Zn$_2$GeSiAs$_4$ (space group I$\bar{4}$), electron carriers
functional: HSE06 + SOC
absolute Seebeck coefficient S(T = 900 K) at doping level N = 1e+18 cm⁻³: -565 uV/K
absolute Seebeck coefficient S(T = 900 K) at doping level N = 1e+19 cm⁻³: -372 uV/K
absolute Seebeck coefficient S(T = 900 K) at doping level N = 1e+20 cm⁻³: -206 uV/K
absolute Seebeck coefficient S(T = 900 K) at doping level N = 1e+21 cm⁻³: -103 uV/K

Bi2Se3 (space group P21/m), electrons
functional: r2SCAN + SOC
remark: The undoped crystal's own electrons and holes change the coefficient by 10 μV/K or more up to 10¹⁸ per cm³ at 600 K and up to 10¹⁹ at 900 K, and the second set's often at heavier doping and lower temperature too. Those values hang on the gap, and on giving electrons and holes the same relaxation time. r2SCAN usually makes a gap too narrow. HSE06 gives these bands a gap of 0.62 eV
absolute Seebeck coefficient S(T = 900 K) at doping level N = 1e+18 cm⁻³: -162 uV/K
absolute Seebeck coefficient S(T = 900 K) at doping level N = 1e+19 cm⁻³: -258 uV/K
absolute Seebeck coefficient S(T = 900 K) at doping level N = 1e+20 cm⁻³: -198 uV/K
absolute Seebeck coefficient S(T = 900 K) at doping level N = 1e+21 cm⁻³: -61 uV/K

Mg$_3$MoO$_6$ (space group R$\bar{3}$), electron carriers
functional: r2SCAN + SOC
absolute Seebeck coefficient S(T = 900 K) at doping level N = 1e+18 cm⁻³: -852 uV/K
absolute Seebeck coefficient S(T = 900 K) at doping level N = 1e+19 cm⁻³: -653 uV/K
absolute Seebeck coefficient S(T = 900 K) at doping level N = 1e+20 cm⁻³: -455 uV/K
absolute Seebeck coefficient S(T = 900 K) at doping level N = 1e+21 cm⁻³: -256 uV/K

low-temperature monoclinic BaBiO3 (space group P21/c), electrons
functional: HSE06 + SOC
absolute Seebeck coefficient S(T = 900 K) at doping level N = 1e+18 cm⁻³: -177 uV/K
absolute Seebeck coefficient S(T = 900 K) at doping level N = 1e+19 cm⁻³: -317 uV/K
absolute Seebeck coefficient S(T = 900 K) at doping level N = 1e+20 cm⁻³: -185 uV/K

HgCdSe$_2$ (space group Pmn2$_1$), hole transport
functional: r2SCAN + SOC
remark: The undoped crystal's own electrons and holes change the coefficient by 10 μV/K or more up to 10¹⁸ per cm³ at 300 K, up to 10¹⁹ at 600 K and up to 10²⁰ at 900 K, and the second set's often at heavier doping and lower temperature too. Those values, of which some even have their sign reversed, hang on the gap, and on giving electrons and holes the same relaxation time. r2SCAN usually makes a gap too narrow. HSE06 gives these bands a gap of 0.56 eV
absolute Seebeck coefficient S(T = 900 K) at doping level N = 1e+18 cm⁻³: -99 uV/K
absolute Seebeck coefficient S(T = 900 K) at doping level N = 1e+19 cm⁻³: -12 uV/K
absolute Seebeck coefficient S(T = 900 K) at doping level N = 1e+20 cm⁻³: 247 uV/K
absolute Seebeck coefficient S(T = 900 K) at doping level N = 1e+21 cm⁻³: 124 uV/K

YI$_3$ (yttrium iodide) (space group R$\bar{3}$), hole transport
functional: HSE06 + SOC
absolute Seebeck coefficient S(T = 900 K) at doping level N = 1e+18 cm⁻³: 681 uV/K
absolute Seebeck coefficient S(T = 900 K) at doping level N = 1e+19 cm⁻³: 483 uV/K
absolute Seebeck coefficient S(T = 900 K) at doping level N = 1e+20 cm⁻³: 289 uV/K
absolute Seebeck coefficient S(T = 900 K) at doping level N = 1e+21 cm⁻³: 113 uV/K

tetragonal AuCsBr3 perovskite (space group I4/mmm), free carriers (electrons)
functional: HSE06 + SOC
absolute Seebeck coefficient S(T = 900 K) at doping level N = 1e+18 cm⁻³: -172 uV/K
absolute Seebeck coefficient S(T = 900 K) at doping level N = 1e+19 cm⁻³: -388 uV/K
absolute Seebeck coefficient S(T = 900 K) at doping level N = 1e+20 cm⁻³: -213 uV/K
absolute Seebeck coefficient S(T = 900 K) at doping level N = 1e+21 cm⁻³: -54 uV/K

Cs$_2$LiVO$_4$ (space group Cmc2$_1$), electron carriers
functional: r2SCAN + SOC
remark: The electrons are so heavy that they may hop rather than move in bands, which the calculation assumes
absolute Seebeck coefficient S(T = 900 K) at doping level N = 1e+18 cm⁻³: -829 uV/K
absolute Seebeck coefficient S(T = 900 K) at doping level N = 1e+19 cm⁻³: -630 uV/K
absolute Seebeck coefficient S(T = 900 K) at doping level N = 1e+20 cm⁻³: -432 uV/K
absolute Seebeck coefficient S(T = 900 K) at doping level N = 1e+21 cm⁻³: -232 uV/K

spinel MgRh$_2$O$_4$ (space group Fd$\bar{3}$m), electron carriers
functional: r2SCAN + SOC
absolute Seebeck coefficient S(T = 900 K) at doping level N = 1e+18 cm⁻³: -738 uV/K
absolute Seebeck coefficient S(T = 900 K) at doping level N = 1e+19 cm⁻³: -540 uV/K
absolute Seebeck coefficient S(T = 900 K) at doping level N = 1e+20 cm⁻³: -344 uV/K
absolute Seebeck coefficient S(T = 900 K) at doping level N = 1e+21 cm⁻³: -161 uV/K

Ba$_2$Sr$_3$CaMg$_2$Si$_4$O$_{16}$ (space group Pm), electron carriers
functional: r2SCAN + SOC
absolute Seebeck coefficient S(T = 900 K) at doping level N = 1e+18 cm⁻³: -535 uV/K
absolute Seebeck coefficient S(T = 900 K) at doping level N = 1e+19 cm⁻³: -339 uV/K
absolute Seebeck coefficient S(T = 900 K) at doping level N = 1e+20 cm⁻³: -160 uV/K
absolute Seebeck coefficient S(T = 900 K) at doping level N = 1e+21 cm⁻³: -81 uV/K

TbAuSn (space group P6$_3$mc), electron carriers
functional: r2SCAN + SOC
remark: The undoped crystal's own electrons and holes change the coefficient by 10 μV/K or more up to 10²¹ per cm³ at 300 K, up to 10²¹ at 600 K and up to 10²¹ at 900 K, and the second set's often at heavier doping and lower temperature too. Those values hang on the overlap, and on giving electrons and holes the same relaxation time. r2SCAN can close a real gap. In the DFT code and without spin-orbit coupling, HSE06 gives these bands no gap
absolute Seebeck coefficient S(T = 900 K) at doping level N = 1e+18 cm⁻³: -21 uV/K
absolute Seebeck coefficient S(T = 900 K) at doping level N = 1e+19 cm⁻³: -21 uV/K
absolute Seebeck coefficient S(T = 900 K) at doping level N = 1e+20 cm⁻³: -27 uV/K
absolute Seebeck coefficient S(T = 900 K) at doping level N = 1e+21 cm⁻³: -57 uV/K

Mg$_3$MoN$_4$ (space group C2/m), electron carriers
functional: HSE06 + SOC
absolute Seebeck coefficient S(T = 900 K) at doping level N = 1e+18 cm⁻³: -721 uV/K
absolute Seebeck coefficient S(T = 900 K) at doping level N = 1e+19 cm⁻³: -523 uV/K
absolute Seebeck coefficient S(T = 900 K) at doping level N = 1e+20 cm⁻³: -327 uV/K
absolute Seebeck coefficient S(T = 900 K) at doping level N = 1e+21 cm⁻³: -147 uV/K